Computed values

## Gd₃AlO (space group P4̄m2)
vdW-DF-cx+U results
magnetic moment per formula unit: 0.00 μB

## Ti₆Zn₅In (space group Immm)
DFT (r2SCAN) results
remark: the magnetic order is undecided
magnetic moment per formula unit: 5.89 μB

## Ba₂Hf₂Si₃O₁₂ (space group P2₁3)
DFT (r2SCAN) results
magnetic moment per formula unit: 0.00 μB

## CaMn₂P₂ (space group P3̄m1)
DFT (r2SCAN) results
magnetic moment per formula unit: 0.00 μB

## HfTa₂Fe₃ (space group P4/mmm)
DFT (r2SCAN) results
magnetic moment per formula unit: 1.22 μB

## Cs₂CN₂ (space group C2/m)
DFT (r2SCAN) results
magnetic moment per formula unit: 0.00 μB

## NaPb₂Sn (space group P4/mmm)
r2SCAN+rVV10 results
magnetic moment per formula unit: 0.00 μB

## MnZn (space group Pm3̄m)
BLYP results
remark: other calculations of this phase find no net moment
magnetic moment per formula unit: 3.00 μB

## Sc₆RhTe₂ (space group P6̄2m)
DFT (r2SCAN) results
remark: the magnetic order is undecided
magnetic moment per formula unit: 0.98 μB

## (NSeS)(NS₂)₇(AsF₆)₈ (space group Cm)
rev-vdW-DF2 results
magnetic moment per formula unit: 0.00 μB

## MoCo₂ (space group Fd3̄m)
DFT (r2SCAN) results
remark: another spin order may be lower
magnetic moment per formula unit: 3.97 μB

## inverse spinel Li₂CoCl₄
r2SCAN+rVV10 results
magnetic moment per formula unit: 0.00 μB

## B20 iron monosilicide
rVV10 results
magnetic moment per formula unit: 0.00 μB

## TaMnAl₂ (space group P4/mmm)
HSEsol results
remark: doubtful: it relaxed to a cell whose proportions differ from the given one's by over 8%; another spin order may be lower
magnetic moment per formula unit: 3.36 μB

## CaPb2OsO6 (space group P21/c)
DFT (r2SCAN) results
magnetic moment per formula unit: 2.0 μB

## CsCuHfSe₃ (space group Cmcm)
r2SCAN+rVV10 results
magnetic moment per formula unit: 0.00 μB

## CsPdCl₃ (space group Pm3̄m)
r2SCAN+rVV10 results
magnetic moment per formula unit: 0.00 μB

## KNa₂Tl (space group Fm3̄m)
DFT (r2SCAN) results
magnetic moment per formula unit: 0.00 μB

## TaVPt₂Se₈ (space group P1̄)
optB86b-vdW results
remark: another spin order may be lower
magnetic moment per formula unit: 1.83 μB

## cubic Laves phase PuCo₂
DFT (r2SCAN) results
magnetic moment per formula unit: 2.99 μB

## Y₂MnPt₃Ga₄ (space group P4̄m2)
DFT (r2SCAN) results
magnetic moment per formula unit: 0.00 μB

## chromium sesquiselenide (Cr₂Se₃) (space group P3̄1c)
DFT (r2SCAN) results
magnetic moment per formula unit: 6.0 μB

## Li₃GaO₃ (space group P3̄1m)
DFT (r2SCAN) results
magnetic moment per formula unit: 0.00 μB

## Zn₅Se₄S (space group I4̄)
r2SCAN+rVV10 results
magnetic moment per formula unit: 0.00 μB

## RbCuF₄ (space group Cmcm)
DFT (r2SCAN) results
magnetic moment per formula unit: 0.00 μB

## LaHf₄Zn₈ (space group P6/mmm)
DFT (PBEsol) results
magnetic moment per formula unit: 0.00 μB

## Mn₂GaB₆ (space group R3̄m)
r2SCAN+rVV10 results
remark: another spin order may be lower
magnetic moment per formula unit: 7.00 μB

## LuCoC₂ (space group Amm2)
optB86b-vdW results
magnetic moment per formula unit: 0.00 μB

## CdAl₂Te₄ (space group P4̄2m)
HSE06+D3 results
magnetic moment per formula unit: 0.00 μB

## Mg₃Al₃N₅ (space group R3m)
hybrid DFT (HSE06) results
magnetic moment per formula unit: 0.00 μB

## MnS (space group Fm-3m)
DFT (LDA) results
remark: not the ground state
magnetic moment per formula unit: 4.21 μB

## Mg₂IrGa (space group P6₃/mmc)
DFT (r2SCAN) results
magnetic moment per formula unit: 0.00 μB